According to r2SCAN, B migration by the interstitial mechanism in ZnS (zinc-blende, charge +3) (remark: this method missed its lab check) has an activation energy for 3D migration of 1.17 eV.
According to CCSD(T) embedded in RPA+, calcium hopping between interstitial positions in 4H-silicon carbide (q=+2) (remark: this method missed its lab check) has a migration energy barrier E_m within the (0 0 1) plane of 2.83 eV.
At the HSE06 level, O migration by the vacancy mechanism in Si (diamond-cubic, on Si's site, paired with a vacancy of Si, charge 0, unpaired electrons: 2) (remark: If the spin changes on the way, to 0 unpaired electrons, the barrier in r2SCAN could be as low as 1.97 eV; If the spin changes on the way, to 0 unpaired electrons, the barrier in HSE06 could be as low as 2.16 eV; In r2SCAN, in the smaller cell, this record's own spin lies at only 1.89 eV at the highest saddle of the path with 0 unpaired electrons; this method missed its lab check) shows an activation energy for 3D migration of 2.46 eV.
At the r2SCAN on a learned potential's paths level, Cu migration by the interstitial mechanism in chalcopyrite CuInS2 in I-42d (charge: 1, path: the easiest) shows a diffusion barrier of 0.06 eV.